With DFT (r2SCAN), we obtain for hexagonal Li₈GeO₆ in P6₃cm a computed band gap of the nonpolar reference structure of 3.43 eV.

Calculations on orthorhombic CaSn₃Se₄ in Cmmm with r²SCAN+rVV10 yield an electronic density of states at the Fermi level N(EF) of 0.003 per eV per atom.

With hybrid DFT (HSE06), we obtain for monoclinic Tl₂NiSnO₆ in C2 a maximum absolute local magnetic moment on Ni (atomic-sphere integration) of 1.71 μB.

With DFT (r2SCAN), we obtain for Ag4WO5 in I4/m (-2% biaxial strain in the (001) plane) a strain component in the direction normal to (001) of 0.975 %.

Calculations on tetragonal Y₂Pt₄CuP₃ in P4̄m2 with DFT (r2SCAN) yield an yttrium 4d density of states at the Fermi energy per eV per yttrium atom of 0.60, a platinum 5d density of states at the Fermi energy per eV per platinum atom of 0.33, a copper 3d density of states at the Fermi energy per eV per copper atom of 0.15 and a phosphorus 3p density of states at the Fermi energy per eV per phosphorus atom of 0.31.

With DFT (r2SCAN), we obtain for an orthorhombic Y₃Cu₂(001) slab in Cmmm (terminated by a half-occupied layer of Y, with YCu₂ beneath) a directionally averaged tensile surface stress of 1.1 N/m.

With DFT (r2SCAN), we obtain for CaTi2O5 in Pmmn a total (electronic + ionic) dielectric constant of 11.8.

Calculations on Mo2Ru in P-3m1 with hybrid DFT (HSE06) yield a computed band gap of 0.00 eV.